| Formula | Space group | Case | Theory | Mean-field Curie temperature by the fit to orders in HSE06 [K] | Curie-Weiss temperature by the fit to orders in HSE06 [K] | Magnon bandwidth by the fit to orders in HSE06 [meV] | Spin-wave stiffness by the fit to orders in HSE06 [meV Å²] |
|---|---|---|---|---|---|---|---|
| LiCuO2 | Fd-3m | transition: Curie | HSE06 fit to orders | 508 | 508 | 201 | 103 |